With DFT (PBEsol), we obtain for TeSeO4 in C2221 a conventional cell volume (24 atoms) of 339.6 Å³.
With DFT (PBEsol), we obtain for tetragonal Fe$_2$RuZr$_3$ in P4/mmm a conventional cell volume (Z = 1) of 95.03 Å³ and a volume per atom of 15.84 Å³.
With PET-MAD-S 1.6 (machine-learned potential), we obtain for NaCl-type CuO a conventional cell volume of 73.09 Å³ and a number of atoms in the cell of 8.
With HSE06 hybrid DFT, we obtain for ilmenite-type SnCaO$_3$ a conventional cell volume (hexagonal axes, Z = 6) of 400.5 Å³ and a volume per atom of 13.35 Å³.
Calculations on monoclinic Zn$_2$Mg$_2$SeTe$_3$ in Cm with DFT (PBEsol) yield a conventional cell volume of 461.6 Å³, a number of atoms in the cell of 16 and a volume per atom of 28.85 Å³.
With r2SCAN meta-GGA, we obtain for orthorhombic LaSr$_2$Si$_4$ in Immm a conventional cell volume (Z = 2) of 346.6 Å³.
With MACE-MPA-0 (machine-learned potential), we obtain for cubic NiLi$_6$Cl$_8$ in Fm-3m a conventional cell volume (Z = 4) of 1090 Å³.
Calculations on orthorhombic AlY$_4$Se$_2$ in Cmcm with r2SCAN meta-GGA yield a conventional cell volume (Z = 4) of 740.2 Å³.
With r2SCAN meta-GGA, we obtain for trigonal Al$_4$TiC$_4$ in P-3m1 a conventional cell volume of 100.2 Å³, a number of atoms in the cell of 9 and a volume per atom of 11.13 Å³.
With rVV10, we obtain for triclinic C$_{12}$H$_7$NO$_3$ in P-1 a conventional cell volume (Z = 2) of 443.5 Å³.
Calculations on hexagonal ZrHf in P-6m2 with DFT (PBEsol) yield a conventional cell volume of 44.15 Å³ and a number of formula units Z of 1.
With r2SCAN meta-GGA, we obtain for monoclinic Ru$_3$La$_4$ in C2/m a conventional cell volume (Z = 4) of 691.6 Å³.
Calculations on trigonal GaHgCsF$_6$ in P312 with PET-OMat-S+D3(BJ) (machine-learned potential) yield a conventional cell volume (Z = 1) of 182.0 Å³.
Calculations on Ba(OH)Cl·2H2O in Amm2 with r2SCAN+rVV10 yield a conventional cell volume of 263.4 Å³ and a number of formula units Z of 2.
With HSE06 hybrid DFT, we obtain for zinc-blende MgO a conventional cell volume of 95.12 Å³ and a number of formula units Z of 4.
Calculations on trigonal Zn$_5$CdSe$_2$Te$_4$ in P3m1 with PET-MAD-S 1.6 (machine-learned potential) yield a conventional cell volume (Z = 1) of 331.0 Å³.
Calculations on cubic In$_2$BeO$_4$ in Fd-3m with DFT (PBE) yield a conventional cell volume (Z = 8) of 644.6 Å³.
With MACE-MPA-0 (machine-learned potential), we obtain for CuSn3O4 in P4/mmm a conventional cell volume (Z = 1) of 146.9 Å³ and a volume per atom of 18.36 Å³.
With r2SCAN meta-GGA, we obtain for monoclinic AuCuBa$_2$As$_2$ in C2/m a conventional cell volume of 632.0 Å³ and a number of atoms in the cell of 24.
With r2SCAN+U, we obtain for triclinic Cr$_8$O$_{21}$ in P-1 a conventional cell volume (Z = 1) of 406.0 Å³.
With MACE-MPA-0 (machine-learned potential), we obtain for rhombohedral Cu$_2$LaMg in R-3m a conventional cell volume (hexagonal axes) of 256.3 Å³ and a number of formula units Z of 3.
Calculations on orthorhombic BiPd$_2$Ca$_2$ in Immm with r2SCAN meta-GGA yield a conventional cell volume of 235.0 Å³, a number of formula units Z of 2 and a volume per atom of 23.50 Å³.
Calculations on rock-salt ScSe in Fm-3m with DFT (PBEsol) yield a conventional cell volume of 156.8 Å³, a number of formula units Z of 4 and a volume per atom of 19.60 Å³.
With r2SCAN+rVV10, we obtain for rhombohedral SnTlF$_3$ in R-3 a conventional cell volume (hexagonal axes) of 587.7 Å³, a number of atoms in the cell of 30 and a volume per atom of 19.59 Å³.